DFT results

With optB86b-vdW, we obtain for MgZn5S6 in P3m1 a volume of the unit cell of 242.8 Å³ and a number of atoms in the cell of 12.
Calculations on Ga3AlSbAs3 in Amm2 with DFT-r2SCAN yield a volume of the unit cell (16 atoms) of 388.2 Å³.
Calculations on Nb2Si in Pnma with DFT-r2SCAN yield a unit cell volume (12 atoms) of 198.0 Å³.
With EAM (force field), we obtain for Pt4Au in C2/m a unit cell volume (Z = 2) of 155.1 Å³.